First-principles data

Calculations on CoNiCu [P3m1] with RPA@PBEsol (remark: doubtful: it includes the strain energy of another functional's geometry) yield an energy of formation of 0.04 eV/atom.